First-principles data

At the HSE06 level, tin(II) bromide (P63/m, No. 176) shows a calculated band gap of 3.19 eV. As measured, SnBr2 (Pnma) has a band gap of 3.4 eV.
At the r²SCAN+U level, NiYF5 (C2/c, No. 15) shows a field gradient Vzz (Y) of -7.57 ×10²¹ V/m², a field gradient's asymmetry (Y) of 0.21, a field gradient Vzz (Ni) of -4.03 ×10²¹ V/m², a field gradient's asymmetry (Ni) of 0.78, a quadrupole coupling size (Ni) of 15.8 MHz and a highest NQR line (Ni) of 8.67 MHz.
According to r²SCAN, Ca4Al6O12S (I-43m) has an energy above hull of 11 meV/atom, a cohesive energy of 6.15 eV/atom and a density of 2.47 g/cm³.
According to r²SCAN, SrBiSbO6 (P-31c) has an elastic constant (C11) of 207 GPa, an elastic constant (C12) of 103 GPa, an elastic constant (C13) of 50.7 GPa, an elastic constant (C33) of 93.5 GPa, an elastic constant (C44) of 39.3 GPa and an elastic constant (C15) of 13.4 GPa.
At the r²SCAN level, Bi14O36Se5 (C2, No. 5) shows a strongest Raman line of 818 cm-1, a strongest Raman line percent of area of 9, a strongest Raman line efficiency of 210 ×10⁻⁹ per cm per sr, a total Raman efficiency of 2200 ×10⁻⁹ per cm per sr and a mean electronic permittivity of 4.87.
At the r²SCAN level, KNaRe2O8 (C2/m) shows an electron density of states mass of 9.9 m_e, an effective density of conduction states at 300 K of 7.8e+20 per cm³, a distance to the next conduction band of 0.01 eV, a hole mass of 6.4 m_e, a hole density of states mass of 18 m_e and an effective density of valence states at 300 K of 2e+21 per cm³.
At the r²SCAN+rVV10 shifted to the HSE06 gap level, PbCsCl5 (Immm, No. 71) shows a refractive index at 589 nm (along a) of 2.03, a refractive index at 589 nm (along b) of 2.09 and a refractive index at 589 nm (along c) of 2.08.
At the r²SCAN with HSE06 band edges level, a phosphorus monovacancy (VP) in ZnLaPO (P4/nmm, No. 129) (at the chemical potential limit most favorable to the defect) (remark: further charges may be stable) shows a formation energy with Fermi level in mid gap of 0.65 eV.